Mg₅Ga intermetallic (Cmmm, #65) was studied in r2SCAN meta-GGA, where its imaginary part of the interband dielectric function at 0.5 eV equals 74, its imaginary part of the interband dielectric function at 0.75 eV equals 70, its imaginary part of the interband dielectric function at 1 eV equals 68, its imaginary part of the interband dielectric function at 1.25 eV equals 53, its imaginary part of the interband dielectric function at 1.5 eV equals 36 and its imaginary part of the interband dielectric function at 2 eV equals 14.

Sc₅MgCu₄ intermetallic (P4/mmm, #123) was studied in r2SCAN meta-GGA, where its imaginary part of the interband dielectric function at 0.5 eV equals 66, its imaginary part of the interband dielectric function at 0.75 eV equals 35, its imaginary part of the interband dielectric function at 1 eV equals 20, its imaginary part of the interband dielectric function at 1.25 eV equals 14, its imaginary part of the interband dielectric function at 1.5 eV equals 13 and its imaginary part of the interband dielectric function at 2 eV equals 9.5.

TaPdGa intermetallic (I4mm, #107) was studied in r2SCAN meta-GGA, where its imaginary part of the interband dielectric function at 3 eV equals 17 and its imaginary part of the interband dielectric function at 5 eV equals 13.

Within r2SCAN meta-GGA, the calcium gold zinc phosphide Ca₂AuZn₂P₃ (P6₃/mmc, #194) is found to have an imaginary part of the interband dielectric function at 0.5 eV of 4.7, an imaginary part of the interband dielectric function at 0.75 eV of 1.8, an imaginary part of the interband dielectric function at 1 eV of 2.2, an imaginary part of the interband dielectric function at 1.25 eV of 2.2, an imaginary part of the interband dielectric function at 1.5 eV of 2.0 and an imaginary part of the interband dielectric function at 2 eV of 2.3.

Within r2SCAN meta-GGA, Ba₃AgAl₄ intermetallic (Pmmn, #59) is found to have an imaginary part of the interband dielectric function at 3 eV of 10 and an imaginary part of the interband dielectric function at 5 eV of 4.4.

Within r2SCAN meta-GGA, Sc₆MgRu₅ intermetallic (Immm, #71) is found to have an imaginary part of the interband dielectric function at 3 eV of 14 and an imaginary part of the interband dielectric function at 5 eV of 12.

Within r2SCAN meta-GGA, PtAsP (P2₁/c, #14) is found to have an imaginary part of the interband dielectric function at 0.5 eV of 1.3, an imaginary part of the interband dielectric function at 0.75 eV of 0.70, an imaginary part of the interband dielectric function at 1 eV of 1.6, an imaginary part of the interband dielectric function at 1.25 eV of 2.2, an imaginary part of the interband dielectric function at 1.5 eV of 5.9 and an imaginary part of the interband dielectric function at 2 eV of 20.

Within r2SCAN meta-GGA, HfZrZnAl intermetallic (I4̄m2, #119) is found to have an imaginary part of the interband dielectric function at 3 eV of 14 and an imaginary part of the interband dielectric function at 5 eV of 9.2.

SrAg₃Sn intermetallic (Cm, #8) was studied in r2SCAN meta-GGA, where its imaginary part of the interband dielectric function at 3 eV equals 7.9 and its imaginary part of the interband dielectric function at 5 eV equals 4.0.

Sc₂Sn₅ intermetallic (Pmmn, #59) was studied in r2SCAN meta-GGA, where its imaginary part of the interband dielectric function at 0.5 eV equals 93, its imaginary part of the interband dielectric function at 0.75 eV equals 67, its imaginary part of the interband dielectric function at 1 eV equals 53, its imaginary part of the interband dielectric function at 1.25 eV equals 42, its imaginary part of the interband dielectric function at 1.5 eV equals 34 and its imaginary part of the interband dielectric function at 2 eV equals 25.

LaNi₂PN (Cmcm, #63) was studied in r2SCAN meta-GGA, where its imaginary part of the interband dielectric function at 3 eV equals 8.0 and its imaginary part of the interband dielectric function at 5 eV equals 6.6.

TaFeIrZn intermetallic (F4̄3m, #216) was studied in r2SCAN meta-GGA, where its imaginary part of the interband dielectric function at 3 eV equals 20 and its imaginary part of the interband dielectric function at 5 eV equals 11.